First-principles data

Within r²SCAN, Pd3In7 [Im-3m] is found to have an electron–phonon coupling constant λ of 0.26, a relative contribution of the three lowest phonon branches to λ of 9 %, a superconducting Tc of 0.00 K, an anisotropic superconducting transition temperature of 0.00 K, a renormalized Sommerfeld coefficient γ0(1 + λep) of 6.1 mJ/(K² mol of formula units) and a N_↑(EF) + N_↓(EF) of 0.20 per eV per atom.
Within PBEsol + SOC, Hf5MnZn4 [P4/mmm] is found to have an electron–phonon coupling constant λ of 0.18, a relative contribution of the three lowest phonon branches to λ of 15 %, a superconducting Tc of 0.00 K, an anisotropic superconducting transition temperature of 0.00 K, a renormalized Sommerfeld coefficient γ0(1 + λep) of 8.2 mJ/(K² mol of formula units) and a N_↑(EF) + N_↓(EF) of 0.29 per eV per atom.
Within PBEsol + SOC, ZrCuSn2 [P4/nmm] is found to have an electron–phonon coupling constant λ of 0.46, a relative contribution of the three lowest phonon branches to λ of 31 %, a superconducting Tc of 0.53 K, an anisotropic superconducting transition temperature of 0.61 K, a McMillan Tc of 0.65 K and a superconducting transition temperature from the Allen–Dynes formula of 0.66 K.
Within PBEsol + SOC, CaIrSn2 [Cmcm] is found to have an electron–phonon coupling constant λ of 0.32, a relative contribution of the three lowest phonon branches to λ of 24 %, a superconducting Tc of 0.00 K, an anisotropic superconducting transition temperature of 0.00 K, a renormalized Sommerfeld coefficient γ0(1 + λep) of 5.0 mJ/(K² mol of formula units) and a N_↑(EF) + N_↓(EF) of 0.40 per eV per atom.
Within r²SCAN, MgCu2-type SrAl2 [Fd-3m] is found to have an electron–phonon coupling constant λ of 0.44, a relative contribution of the three lowest phonon branches to λ of 14 %, a superconducting Tc of 0.71 K, an anisotropic superconducting transition temperature of 0.71 K, a McMillan Tc of 0.81 K and a superconducting transition temperature from the Allen–Dynes formula of 0.82 K.
Within PBEsol + SOC, TaMoC [P4/nmm] is found to have an electron–phonon coupling constant λ of 0.92, a relative contribution of the three lowest phonon branches to λ of 43 %, a superconducting Tc of 12 K, an anisotropic superconducting transition temperature of 13 K, a McMillan Tc of 13 K and a superconducting transition temperature from the Allen–Dynes formula of 14 K.
Ni3Cu [Pm-3m] was studied in PBEsol, where its electron-phonon coupling strength in the minority spin channel equals 0.21 and its electron–phonon transport coupling constant λtr for minority-spin carriers equals 0.22.
Within r²SCAN, B2 TiRu [Pm-3m] is found to have an electron–phonon coupling constant λ of 0.13, a relative contribution of the three lowest phonon branches to λ of 41 %, a superconducting Tc of 0.00 K, an anisotropic superconducting transition temperature of 0.00 K, a renormalized Sommerfeld coefficient γ0(1 + λep) of 1.2 mJ/(K² mol of formula units) and a N_↑(EF) + N_↓(EF) of 0.23 per eV per atom. As measured, it has a superconducting temperature of 1.07 K (B2).